Calculated properties

## ZnHf4N2 (Cmcm), (130) face
r2SCAN meta-GGA results
surface energy γ: 1.87 J m-2